Simulation summary

DFT-PBEsol gives potassium trichlorocuprate(I) (I4/mmm) a unit-cell volume of 309.2 Å³ and a number of formula units Z of 2.
AM05 predicts that barium lead oxide (Imma) has a unit-cell volume (20 atoms) of 325.9 Å³.
r²SCAN+rVV10 predicts that zirconium(IV) telluride (P63mc) has a unit-cell volume of 190.6 Å³ and a number of formula units Z of 2.
PET-OMat-S (machine-learned potential) predicts that CoNiB (Ima2) has a unit-cell volume of 104.2 Å³, a number of atoms in the cell of 12 and a volume per atom of 8.680 Å³.
r²SCAN+rVV10 predicts that α-lithium metagallate has a unit-cell volume (hexagonal axes, Z = 3) of 104.5 Å³.
DFT-PBEsol gives Fe5 S6 (P-31c) a unit-cell volume (Z = 2) of 278.4 Å³.
PET-OMat-S (machine-learned potential) predicts that Co5Al4Sn (P4/mmm) has a unit-cell volume (Z = 1) of 123.8 Å³.
WC gives LaPdP (P63/mmc) a unit-cell volume (Z = 2) of 123.5 Å³.
hybrid DFT (HSE06) gives Nb1 V1 W2 (Fm-3m) a unit-cell volume of 247.7 Å³ and a number of atoms in the cell of 16.
rVV10 gives 1T-niobium(IV) selenide a unit-cell volume of 67.91 Å³, a number of formula units Z of 1 and a volume per atom of 22.64 Å³.
DFT (r2SCAN) gives Hg2Cd2SeTe3 (Fmm2) a unit-cell volume of 1080 Å³ and a number of formula units Z of 4.
r²SCANh predicts that O29 W10 (P2/m) has a unit-cell volume of 1067 Å³ and a number of formula units Z of 2.
r²SCAN+rVV10 gives In5 Li1 S8 (P-42m) a unit-cell volume of 347.1 Å³ and a number of atoms in the cell of 14.
mBEEF predicts that Cu2 Zn1 Zr1 (Fm-3m) has a unit-cell volume (16 atoms) of 234.0 Å³.
PBE+D3(BJ) gives Li2CuClBr2 (P3m1) a unit-cell volume of 109.2 Å³ and a number of atoms in the cell of 6.
DFT (r2SCAN) predicts that Be2 O3 Rb2 (P21/c) has a unit-cell volume (14 atoms) of 251.0 Å³.
DFT-PBE gives C1 Cr4 N3 (Cmmm) (remark: doubtful) a unit-cell volume (Z = 2) of 144.1 Å³.
HSEsol predicts that KCdSb (P-6m2) has a unit-cell volume (Z = 1) of 103.7 Å³.
DFT-PBEsol gives Ga1 K1 Se2 (I4/mcm) a unit-cell volume (16 atoms) of 407.2 Å³ and a volume per atom of 25.45 Å³.
DFT (r2SCAN) gives Al3 Ni1 Ti2 (Cmcm) a unit-cell volume (24 atoms) of 354.2 Å³.
r²SCAN+U predicts that Li3UF6 (P21/m) has a unit-cell volume (Z = 4) of 432.8 Å³.
r²SCAN+rVV10 gives ScIrCoIn (F-43m) a unit-cell volume (16 atoms) of 249.0 Å³.
PET-OMAD-S (machine-learned potential) predicts that ordered Zr0.5Ti0.5N (P3m1) has a unit-cell volume of 126.5 Å³ and a number of atoms in the cell of 12.
DFT (LDA) predicts that wurtzite gallium monophosphide has a unit-cell volume (Z = 2) of 80.22 Å³ and a volume per atom of 20.06 Å³.
DFT (LDA) predicts that ordered In0.2Ga0.6Al0.2P0.4As0.6 (Cm) has a unit-cell volume of 443.8 Å³ and a number of atoms in the cell of 20.
DFT (r2SCAN) gives iron rhodium (R-3m) a unit-cell volume (hexagonal axes, 6 atoms) of 78.48 Å³ and a volume per atom of 13.08 Å³.
DFT (LDA) predicts that Au1 Ni1 Sn6 (C2/m) has a unit-cell volume (32 atoms) of 799.7 Å³.
hybrid DFT (HSE06) predicts that Sr3CaO4 (Pm-3m) has a unit-cell volume (8 atoms) of 131.6 Å³ and a volume per atom of 16.45 Å³.
r²SCAN+rVV10 predicts that Sm1 Te2 Tl1 (R-3m) has a unit-cell volume (hexagonal axes) of 420.7 Å³ and a number of formula units Z of 3.
DFT (r2SCAN) predicts that Li6 Mn5 O8 (C2) has a unit-cell volume (38 atoms) of 400.1 Å³ and a volume per atom of 10.53 Å³.
mBEEF gives Ca4 O1 P1 Sb1 (I4mm) a unit-cell volume of 342.8 Å³ and a number of atoms in the cell of 14.
CHGNet 0.3.0 (machine-learned potential) predicts that Hf2 Mn1 Rh1 (Fm-3m) has a unit-cell volume (16 atoms) of 264.9 Å³ and a volume per atom of 16.56 Å³.